## UV2 (Fd-3m)
DFT (PBEsol) results
conventional cell volume (24 atoms): 372.9 Å³